Simulation summary

Compound, Symmetry, Functional, Energy of formation [eV/atom]
AsBa₄BrTe₂, Cmmm, r²SCAN+rVV10, -1.99
Ag₂CuF₅, Pbam, DFT-r2SCAN, -1.47
HfLiMgNbO₆, R3, DFT-r2SCAN, -3.09
Cu₂GeS₃TeZn, Cm, DFT-HSE06, -0.48
TaZn5, Cmmm, DFT-r2SCAN, -0.02
CrNi, Pmma, DFT-HSE06, 0.72
Ga₃GeMn₄, R3, DFT-r2SCAN, -0.12
La2SnO2S3, Pnma, DFT-r2SCAN, -2.37